Computed values

Ni3Pt6CoFe2 (No. 12) / optPBE-vdW (remark: another spin order may be lower) / net magnetic moment 12.69 μB/formula unit
MnLaSi (No. 129) / r2SCAN+D3(BJ) / net magnetic moment 1.96 μB/formula unit
LaHfSbO6 (P312) / HSE06 / net magnetic moment 0.00 μB per formula unit
Ca2BaTe3 (No. 164) / r2SCAN / magnetic moment 0.00 μB per formula unit
MoMnTeO6 (No. 18) / r2SCAN+U+rVV10 / magnetic moment 0.00 μB per formula unit
InGdO3 (No. 167) / PBEsol (remark: another spin order may be lower) / net moment 7.0 μB/formula unit
Ca3NaSiS3 (No. 50) / r2SCAN / magnetic moment per formula unit 0.00 μB
Pt3TiSc2 (No. 71) / revTPSS / net moment 0.00 μB/formula unit
UNa2I6 (No. 148) / HSEsol (remark: other calculations of this phase find no net moment) / total spin moment 2.00 μB/formula unit
Na2S2O7 (No. 2) / r2SCAN / total spin moment 0.00 μB per formula unit
ZrScN2 (No. 141) / r2SCAN / total magnetic moment 0.00 μB per formula unit
MgKHF2 (No. 123) / r2SCAN+rVV10 / magnetic moment per formula unit 0.00 μB